monazite neodymium(III) phosphate
functional: r2SCAN meta-GGA
rms atomic displacement of neodymium per Cartesian direction at 0 K: 0.032 angstrom
rms atomic displacement of phosphorus per Cartesian direction at 0 K: 0.039 angstrom
rms atomic displacement of oxygen per Cartesian direction at 0 K: 0.057 angstrom

Tc2O3F2 (P-1)
functional: r2SCAN shifted to the HSE06 gap
static index of refraction (electronic only): 2.66
high-frequency relative permittivity: 7.08
refractive index at 589 nm: 3.08
birefringence in the long-wavelength limit: 0.792
optical anisotropy Δn (589 nm): 1.233
energy at which direct absorption first reaches 1 per micrometre: 2.39 eV

FrCuPaSe$_3$ (Cmcm, orthorhombic)
functional: r2SCAN+rVV10
EFG tensor eigenvalue V$_{zz}$ for Fr: 15.3 ×10²¹ V/m²
asymmetry parameter of the electric field gradient at Fr: 0.80
EFG tensor eigenvalue V$_{zz}$ for Cu: -0.33 ×10²¹ V/m²
asymmetry parameter of the electric field gradient at Cu: 0.93
absolute value of eQV_zz/h at the copper nucleus: 1.74 MHz
highest Cu NQR frequency: 0.987 MHz

Pa-3 RuSe2(100) on F-43m LiAlGe(100)
functional: r2SCAN+rVV10 with HSE06 band edges
barrier height for holes going from RuSe$_2$ to LiAlGe: -1.29 eV
barrier height for electrons going from LiAlGe to RuSe$_2$: -0.39 eV